Computed values

r2SCAN predicts that CaMg3Si4O12 in C2 has an E_above_hull of 16 meV/atom, a cohesive energy per atom of 6.11 eV atom⁻¹ and a theoretical density of 3.20 g/cm³.
r2SCAN+rVV10 predicts that Y6Sb2AsSe3 in C2/m has a free-carrier plasma frequency of 3.64 eV, an RMS Fermi velocity of 6.19 ×10⁵ m/s, a ρ_0 × λ of 24.3 ×10⁻¹⁶ Ω m², a lowest Drude plasma frequency of 3.32 eV, a maximum Drude plasma frequency of 3.94 eV and a ρλ product along the best axis of 21.2 ×10⁻¹⁶ Ω m².
r2SCAN+rVV10 predicts that bcc V (110)/cubic Ca (100), coincidence cell 2 has an ideal work of separation of 2.02 J/m2, a d_min (film–substrate) of 2.91 Å and a contact potential difference of 2.02 eV.
HSE06 gives the (010) surface of BaMoO3(SeO3) in P2_1/c (top layer a half-occupied layer of O, then O, Mo, a half-occupied layer of O and Se, from the bulk band edges) a surface ionization potential of 8.94 eV.